r2SCAN+U run on Co2Fe3V(PO4)6 [P1] finished: field gradient Vzz (V) = 0.73 ×10²¹ V/m², field gradient's asymmetry (V) = 0.70, quadrupole coupling size (V) = 0.923 MHz, highest NQR line (V) = 0.187 MHz
r2SCAN run on MgNi6Sn6 [P6/mmm, hexagonal] finished: field gradient Vzz (Mg) = -0.61 ×10²¹ V/m², field gradient's asymmetry (Mg) = 0.00, quadrupole coupling size (Mg) = 2.95 MHz, highest NQR line (Mg) = 0.884 MHz, field gradient Vzz (Ni) = -2.84 ×10²¹ V/m², field gradient's asymmetry (Ni) = 0.53
r2SCAN run on TiPd2Al3 [P4/mmm, tetragonal] finished: field gradient Vzz (Ti) = 3.87 ×10²¹ V/m², field gradient's asymmetry (Ti) = 0.00, quadrupole coupling size (Ti) = 23.1 MHz, highest NQR line (Ti) = 4.95 MHz, field gradient Vzz (Pd) = 2.25 ×10²¹ V/m², field gradient's asymmetry (Pd) = 0.00
r2SCAN+U+rVV10 run on WI2Cl2 [Cmmm, orthorhombic] finished: field gradient Vzz (Cl) = 10.4 ×10²¹ V/m², field gradient's asymmetry (Cl) = 0.93, quadrupole coupling size (Cl) = 20.6 MHz, highest NQR line (Cl) = 11.7 MHz
r2SCAN run on CuIrS4 [P21/c] finished: field gradient Vzz (Cu) = 2.26 ×10²¹ V/m², field gradient's asymmetry (Cu) = 0.50, quadrupole coupling size (Cu) = 12.0 MHz, highest NQR line (Cu) = 6.25 MHz
r2SCAN run on CsAu3Si [C2/m, monoclinic] finished: field gradient Vzz (Cs) = -11.9 ×10²¹ V/m², field gradient's asymmetry (Cs) = 0.12, quadrupole coupling size (Cs) = 0.987 MHz, highest NQR line (Cs) = 0.211 MHz, field gradient Vzz (Si) = 2.89 ×10²¹ V/m², field gradient's asymmetry (Si) = 0.48
r2SCAN run on Pt8Zn2Ge [C2/m] finished: field gradient Vzz (Zn) = -3.07 ×10²¹ V/m², field gradient's asymmetry (Zn) = 0.28, quadrupole coupling size (Zn) = 9.06 MHz, highest NQR line (Zn) = 2.68 MHz, field gradient Vzz (Ge) = -8.35 ×10²¹ V/m², field gradient's asymmetry (Ge) = 0.29
r2SCAN run on LaMnRuAs2 [I-4m2] finished: field gradient Vzz (La) = -1.45 ×10²¹ V/m², field gradient's asymmetry (La) = 0.39, quadrupole coupling size (La) = 7.23 MHz, highest NQR line (La) = 1.53 MHz, field gradient Vzz (Mn) = 3.08 ×10²¹ V/m², field gradient's asymmetry (Mn) = 0.18